{"formula": "Pd3Ge", "sg": "I4/mcm, #140", "xc": "r2SCAN", "free-carrier plasma energy without interband screening [eV]": 2.32, "lowest principal unscreened plasma frequency [eV]": 2.12, "plasmonic figure of merit −ε′/ε″ at 633 nm": 0.11, "solar absorptance of an opaque sample [%]": 38, "fraction of daylight transmitted by a 10-nm-thick film [%]": 17, "width of the energy range where the principal components of Re ε differ in sign [eV]": 0.00}
{"formula": "CaNiCN", "sg": "P4/nmm, #129", "xc": "r2SCAN", "free-carrier plasma energy without interband screening [eV]": 3.14, "lowest principal unscreened plasma frequency [eV]": 2.60, "lowest plasmon energy [eV]": 14.11, "solar absorptance of an opaque sample [%]": 57, "fraction of daylight transmitted by a 10-nm-thick film [%]": 47, "width of the energy range where the principal components of Re ε differ in sign [eV]": 0.00}
{"formula": "W2RhPt", "sg": "Cmmm, #65", "xc": "r2SCAN", "free-carrier plasma energy without interband screening [eV]": 6.32, "lowest principal unscreened plasma frequency [eV]": 5.48, "lowest plasmon energy [eV]": 14.38, "solar absorptance of an opaque sample [%]": 36, "fraction of daylight transmitted by a 10-nm-thick film [%]": 12, "width of the energy range where the principal components of Re ε differ in sign [eV]": 0.00}
{"formula": "Cu2P", "sg": "Fm-3m, #225", "xc": "r2SCAN", "free-carrier plasma energy without interband screening [eV]": 7.00, "lowest plasmon energy [eV]": 2.26, "optical transparency window width ΔE above the plasmon [eV]": 0.58, "plasmonic figure of merit −ε′/ε″ at 633 nm": 5.3, "solar absorptance of an opaque sample [%]": 29, "fraction of daylight transmitted by a 10-nm-thick film [%]": 91}
{"formula": "NbMoB", "sg": "Cmcm", "xc": "r2SCAN", "free-carrier plasma energy without interband screening [eV]": 4.55, "lowest principal unscreened plasma frequency [eV]": 4.37, "lowest plasmon energy [eV]": 23.08, "solar absorptance of an opaque sample [%]": 42, "fraction of daylight transmitted by a 10-nm-thick film [%]": 17, "width of the energy range where the principal components of Re ε differ in sign [eV]": 0.00}
{"formula": "Rb2Pd2Hg", "sg": "R-3m", "xc": "r2SCAN+rVV10", "free-carrier plasma energy without interband screening [eV]": 4.12, "lowest principal unscreened plasma frequency [eV]": 2.63, "lowest plasmon energy [eV]": 5.02, "plasmonic figure of merit −ε′/ε″ at 633 nm": 0.53, "solar absorptance of an opaque sample [%]": 47, "fraction of daylight transmitted by a 10-nm-thick film [%]": 66}
{"formula": "Mg2GaAs", "sg": "R-3m, #166", "xc": "r2SCAN", "free-carrier plasma energy without interband screening [eV]": 3.40, "lowest principal unscreened plasma frequency [eV]": 1.67, "lowest plasmon energy [eV]": 14.07, "interband transition threshold [eV]": 0.79, "solar absorptance of an opaque sample [%]": 60, "fraction of daylight transmitted by a 10-nm-thick film [%]": 42}
{"formula": "Mg3Pd2Ga", "sg": "Fd-3m, #227", "xc": "r2SCAN", "free-carrier plasma energy without interband screening [eV]": 4.80, "lowest plasmon energy [eV]": 11.53, "plasmonic figure of merit −ε′/ε″ at 633 nm": 0.46, "solar absorptance of an opaque sample [%]": 31, "fraction of daylight transmitted by a 10-nm-thick film [%]": 23, "avg. Im ε_inter for λ from 800 to 2500 nm": 35}
{"formula": "LaNiCu2Al4", "sg": "R-3m, #166", "xc": "r2SCAN", "free-carrier plasma energy without interband screening [eV]": 4.96, "lowest principal unscreened plasma frequency [eV]": 3.02, "lowest plasmon energy [eV]": 14.27, "solar absorptance of an opaque sample [%]": 41, "fraction of daylight transmitted by a 10-nm-thick film [%]": 25, "width of the energy range where the principal components of Re ε differ in sign [eV]": 0.00}
{"formula": "BaHfSb2", "sg": "R-3m, #166", "xc": "r2SCAN+rVV10", "free-carrier plasma energy without interband screening [eV]": 2.24, "lowest principal unscreened plasma frequency [eV]": 1.99, "lowest plasmon energy [eV]": 12.46, "solar absorptance of an opaque sample [%]": 58, "fraction of daylight transmitted by a 10-nm-thick film [%]": 44, "width of the energy range where the principal components of Re ε differ in sign [eV]": 0.00}
{"formula": "TaPd9Sb2", "sg": "P4/mmm, #123", "xc": "r2SCAN", "free-carrier plasma energy without interband screening [eV]": 3.21, "lowest principal unscreened plasma frequency [eV]": 2.45, "plasmonic figure of merit −ε′/ε″ at 633 nm": 0.06, "solar absorptance of an opaque sample [%]": 41, "fraction of daylight transmitted by a 10-nm-thick film [%]": 17, "width of the energy range where the principal components of Re ε differ in sign [eV]": 0.00}
{"formula": "CaNiGa", "sg": "P4/nmm, #129", "xc": "r2SCAN", "free-carrier plasma energy without interband screening [eV]": 4.31, "lowest principal unscreened plasma frequency [eV]": 2.89, "lowest plasmon energy [eV]": 12.89, "plasmonic figure of merit −ε′/ε″ at 633 nm": 0.41, "solar absorptance of an opaque sample [%]": 41, "fraction of daylight transmitted by a 10-nm-thick film [%]": 39}
{"formula": "Zr5Ge2Te", "sg": "I4/mcm, #140", "xc": "r2SCAN", "free-carrier plasma energy without interband screening [eV]": 2.51, "lowest principal unscreened plasma frequency [eV]": 2.26, "lowest plasmon energy [eV]": 17.56, "solar absorptance of an opaque sample [%]": 48, "fraction of daylight transmitted by a 10-nm-thick film [%]": 28, "width of the energy range where the principal components of Re ε differ in sign [eV]": 0.00}
{"formula": "ScPd2Pb", "sg": "Fm-3m, #225", "xc": "r2SCAN", "free-carrier plasma energy without interband screening [eV]": 4.89, "lowest plasmon energy [eV]": 12.57, "plasmonic figure of merit −ε′/ε″ at 633 nm": 0.44, "solar absorptance of an opaque sample [%]": 44, "fraction of daylight transmitted by a 10-nm-thick film [%]": 43, "avg. Im ε_inter for λ from 800 to 2500 nm": 27}
{"formula": "ErPtAs", "sg": "P6_3/mmc, #194", "xc": "r2SCAN", "free-carrier plasma energy without interband screening [eV]": 3.19, "lowest principal unscreened plasma frequency [eV]": 2.73, "lowest plasmon energy [eV]": 14.98, "solar absorptance of an opaque sample [%]": 51, "fraction of daylight transmitted by a 10-nm-thick film [%]": 34, "width of the energy range where the principal components of Re ε differ in sign [eV]": 0.02}
{"formula": "YPtZnAl2", "sg": "I4mm, #107", "xc": "r2SCAN", "free-carrier plasma energy without interband screening [eV]": 5.52, "lowest principal unscreened plasma frequency [eV]": 5.09, "lowest plasmon energy [eV]": 14.86, "plasmonic figure of merit −ε′/ε″ at 633 nm": 0.47, "solar absorptance of an opaque sample [%]": 35, "fraction of daylight transmitted by a 10-nm-thick film [%]": 30}